DFT results

When MnFeB [Cmcm] is calculated with r²SCAN, the elastic modulus c11 is 313 GPa, the elastic modulus c12 is 124 GPa, the elastic modulus c13 is 137 GPa, the elastic modulus c22 is 364 GPa, the elastic modulus c23 is 112 GPa and the elastic modulus c33 is 383 GPa.

We ran r2SCAN+rVV10 on Sr2CaBiN [P4/mmm] and found that its elastic modulus c11 is 113 GPa, its elastic modulus c12 is 15.9 GPa, its elastic modulus c13 is 25.9 GPa, its elastic modulus c33 is 113 GPa, its elastic modulus c44 is 48.5 GPa and its elastic modulus c66 is 36.3 GPa.

We ran r²SCAN on Ca3RuGa3 [C2/m] and found that its elastic modulus c11 is 67.3 GPa, its elastic modulus c12 is 35.9 GPa, its elastic modulus c13 is 26.6 GPa, its elastic modulus c22 is 71.9 GPa, its elastic modulus c23 is 37.2 GPa and its elastic modulus c33 is 100 GPa.

We ran r2SCAN+rVV10 on InSiAs [Imm2] and found that its elastic modulus c44 is 48.7 GPa, its elastic modulus c55 is 47.7 GPa and its elastic modulus c66 is 21.9 GPa.

When C20H12FeN8Pt [P-1] is calculated with r2SCAN+rVV10, the elastic modulus c11 is 80.6 GPa, the elastic modulus c12 is 62.2 GPa, the elastic modulus c13 is 2.5 GPa, the elastic modulus c22 is 76.2 GPa, the elastic modulus c23 is 2.0 GPa and the elastic modulus c33 is 40.6 GPa.

When C12H9Br2NO2S [P-1] is calculated with r2SCAN+rVV10, the elastic modulus c45 is 0.0 GPa, the elastic modulus c46 is -1.1 GPa and the elastic modulus c56 is 0.1 GPa.

When Sb2O2(CO3) [Cm] is calculated with r2SCAN+rVV10, the elastic modulus c46 is 11.9 GPa.

When AgCuPS4 [I-4] is calculated with r²SCAN, the elastic modulus c11 is 60.6 GPa, the elastic modulus c12 is 34.8 GPa, the elastic modulus c13 is 38.7 GPa, the elastic modulus c33 is 51.7 GPa, the elastic modulus c44 is 16.4 GPa and the elastic modulus c66 is 16.2 GPa.

When HfZr2 [P6/mmm] is calculated with r²SCAN, the elastic modulus c11 is 188 GPa, the elastic modulus c12 is 68.1 GPa, the elastic modulus c13 is 46.4 GPa, the elastic modulus c33 is 235 GPa and the elastic modulus c44 is 48.0 GPa.

We ran r²SCAN on BaIrCuAl5 [Imm2] and found that its elastic modulus c11 is 156 GPa, its elastic modulus c12 is 51.5 GPa, its elastic modulus c13 is 21.9 GPa, its elastic modulus c22 is 174 GPa, its elastic modulus c23 is 44.7 GPa and its elastic modulus c33 is 114 GPa.

We ran r²SCAN on ScNiPd [C2/m] and found that its elastic modulus c11 is 202 GPa, its elastic modulus c12 is 134 GPa, its elastic modulus c13 is 89.1 GPa, its elastic modulus c22 is 196 GPa, its elastic modulus c23 is 96.8 GPa and its elastic modulus c33 is 243 GPa.

When BaAgAuS2 [Cmme] is calculated with r²SCAN, the elastic modulus c11 is 70.2 GPa, the elastic modulus c12 is 28.2 GPa, the elastic modulus c13 is 39.5 GPa, the elastic modulus c22 is 113 GPa, the elastic modulus c23 is 61.3 GPa and the elastic modulus c33 is 88.3 GPa.